DFT results

compound	space group	system	functional	remark	result
LaSiAsPH	Pca2_1	temperature: 300	Boltzmann equation in PET-MAD, on a structure that the potential relaxed and DFT didn't	-	direction-averaged lattice thermal conductivity at room temperature from the phonon BTE with a machine-learning interatomic potential 6.72 W/(m·K); largest eigenvalue of the κl tensor at room temperature (MLIP + BTE) 10.01 W/(m·K); lattice contribution to the thermal conductivity at room temperature, minimized over direction (Boltzmann equation, ML interatomic potential) 3.04 W/(m·K); ratio of largest to smallest principal lattice thermal conductivity at room temperature from the phonon Boltzmann equation with a machine-learnt potential 3.29; Tr(κL)/3 of the isotope-pure crystal at room temperature from the phonon Boltzmann equation with an ML interatomic potential 6.76 W/(m·K); MLIP-predicted mean relative line width of the phonon modes at room temperature from the Peierls-Boltzmann equation 1.16 %
Ba5In2Se8	Cmcm	temperature: 300	Boltzmann equation in PET-MAD, on a structure that the potential relaxed and DFT didn't	-	direction-averaged lattice thermal conductivity at room temperature from the phonon BTE with a machine-learning interatomic potential 0.81 W/(m·K); largest eigenvalue of the κl tensor at room temperature (MLIP + BTE) 1.06 W/(m·K); lattice contribution to the thermal conductivity at room temperature, minimized over direction (Boltzmann equation, ML interatomic potential) 0.60 W/(m·K); ratio of largest to smallest principal lattice thermal conductivity at room temperature from the phonon Boltzmann equation with a machine-learnt potential 1.78; Tr(κL)/3 of the isotope-pure crystal at room temperature from the phonon Boltzmann equation with an ML interatomic potential 0.82 W/(m·K); MLIP-predicted mean relative line width of the phonon modes at room temperature from the Peierls-Boltzmann equation 2.68 %
Zn2VN3	Imm2	temperature: 300	Boltzmann equation in PET-MAD, on a structure that the potential relaxed and DFT didn't	-	direction-averaged lattice thermal conductivity at room temperature from the phonon BTE with a machine-learning interatomic potential 46.92 W/(m·K); largest eigenvalue of the κl tensor at room temperature (MLIP + BTE) 48.65 W/(m·K); lattice contribution to the thermal conductivity at room temperature, minimized over direction (Boltzmann equation, ML interatomic potential) 44.73 W/(m·K); ratio of largest to smallest principal lattice thermal conductivity at room temperature from the phonon Boltzmann equation with a machine-learnt potential 1.09; Tr(κL)/3 of the isotope-pure crystal at room temperature from the phonon Boltzmann equation with an ML interatomic potential 50.47 W/(m·K); MLIP-predicted mean relative line width of the phonon modes at room temperature from the Peierls-Boltzmann equation 0.91 %
Pt2GeO6	Pnnm	temperature: 300	Boltzmann equation in PET-MAD, on a structure that the potential relaxed and DFT didn't	-	direction-averaged lattice thermal conductivity at room temperature from the phonon BTE with a machine-learning interatomic potential 26.13 W/(m·K); largest eigenvalue of the κl tensor at room temperature (MLIP + BTE) 28.84 W/(m·K); lattice contribution to the thermal conductivity at room temperature, minimized over direction (Boltzmann equation, ML interatomic potential) 22.45 W/(m·K); ratio of largest to smallest principal lattice thermal conductivity at room temperature from the phonon Boltzmann equation with a machine-learnt potential 1.28; Tr(κL)/3 of the isotope-pure crystal at room temperature from the phonon Boltzmann equation with an ML interatomic potential 26.60 W/(m·K); MLIP-predicted mean relative line width of the phonon modes at room temperature from the Peierls-Boltzmann equation 0.71 %
HfSnO4	Cmmm	temperature: 300	Boltzmann equation in PET-MAD, on a structure that the potential relaxed and DFT didn't	-	direction-averaged lattice thermal conductivity at room temperature from the phonon BTE with a machine-learning interatomic potential 31.89 W/(m·K); largest eigenvalue of the κl tensor at room temperature (MLIP + BTE) 44.56 W/(m·K); lattice contribution to the thermal conductivity at room temperature, minimized over direction (Boltzmann equation, ML interatomic potential) 24.59 W/(m·K); ratio of largest to smallest principal lattice thermal conductivity at room temperature from the phonon Boltzmann equation with a machine-learnt potential 1.81; Tr(κL)/3 of the isotope-pure crystal at room temperature from the phonon Boltzmann equation with an ML interatomic potential 32.53 W/(m·K); MLIP-predicted mean relative line width of the phonon modes at room temperature from the Peierls-Boltzmann equation 1.03 %
LiIrGe	I4mm	temperature: 300	Boltzmann equation in PET-MAD, on a structure that the potential relaxed and DFT didn't	-	direction-averaged lattice thermal conductivity at room temperature from the phonon BTE with a machine-learning interatomic potential 5.81 W/(m·K); largest eigenvalue of the κl tensor at room temperature (MLIP + BTE) 5.88 W/(m·K); lattice contribution to the thermal conductivity at room temperature, minimized over direction (Boltzmann equation, ML interatomic potential) 5.67 W/(m·K); ratio of largest to smallest principal lattice thermal conductivity at room temperature from the phonon Boltzmann equation with a machine-learnt potential 1.04; Tr(κL)/3 of the isotope-pure crystal at room temperature from the phonon Boltzmann equation with an ML interatomic potential 6.03 W/(m·K); MLIP-predicted mean relative line width of the phonon modes at room temperature from the Peierls-Boltzmann equation 1.07 %
HgZnSnTe4	P-42_1m	temperature: 300	Boltzmann equation in PET-MAD, on a structure that the potential relaxed and DFT didn't	-	direction-averaged lattice thermal conductivity at room temperature from the phonon BTE with a machine-learning interatomic potential 1.21 W/(m·K); largest eigenvalue of the κl tensor at room temperature (MLIP + BTE) 1.21 W/(m·K); lattice contribution to the thermal conductivity at room temperature, minimized over direction (Boltzmann equation, ML interatomic potential) 1.21 W/(m·K); ratio of largest to smallest principal lattice thermal conductivity at room temperature from the phonon Boltzmann equation with a machine-learnt potential 1.01; Tr(κL)/3 of the isotope-pure crystal at room temperature from the phonon Boltzmann equation with an ML interatomic potential 1.23 W/(m·K); MLIP-predicted mean relative line width of the phonon modes at room temperature from the Peierls-Boltzmann equation 2.26 %
Fe2F5	P-1	temperature: 300	Boltzmann equation in PET-OMat, on a structure that the potential relaxed and DFT didn't	without scattering by spins	direction-averaged lattice thermal conductivity at room temperature from the phonon BTE with a machine-learning interatomic potential 1.81 W/(m·K); largest eigenvalue of the κl tensor at room temperature (MLIP + BTE) 2.30 W/(m·K); lattice contribution to the thermal conductivity at room temperature, minimized over direction (Boltzmann equation, ML interatomic potential) 1.04 W/(m·K); ratio of largest to smallest principal lattice thermal conductivity at room temperature from the phonon Boltzmann equation with a machine-learnt potential 2.21; Tr(κL)/3 of the isotope-pure crystal at room temperature from the phonon Boltzmann equation with an ML interatomic potential 1.81 W/(m·K); a-axis lattice thermal conductivity at room temperature (BTE, machine-learned potential) 2.29 W/(m·K)